Calculated properties

| Compound | Space group | Case | Functional | Remark | Result |
|---|---|---|---|---|---|
| Ta5Pd2 | I4/mmm | - | r²SCAN | - | electric field gradient (EFG) V_zz at palladium nuclei -8.72 ×10²¹ V/m²; asymmetry parameter of the electric field gradient at Pd 0.00; absolute value of the nuclear quadrupole coupling constant of palladium 139 MHz; highest pure quadrupole resonance frequency of palladium 41.7 MHz |
| Nb3O7F | Cm | - | r²SCAN | signs depend on the cell's orientation | Pockels coefficient r33 7.02 pm/V; Pockels coefficient r51 4.58 pm/V; Pockels coefficient r13 2.29 pm/V; Pockels coefficient r42 1.34 pm/V; Pockels coefficient r23 0.86 pm/V; Pockels coefficient r11 -0.30 pm/V |
| Cs4Mg3CdF12 | R-3m | - | r²SCAN | - | incompressibility 53 GPa |
| CeNi2Sb2 | P4/nmm | neutral V_Sb defect, 2b lattice site, (x, y, z) = (0.75, 0.25, 0.5), Sb-rich chemical potential limit | r²SCAN | - | formation energy E_f 1.47 eV |